Hf15SiO32 [P1] was studied in r²SCAN+rVV10, where its conventional cell volume equals 543.4 Å³ and its number of formula units Z equals 1.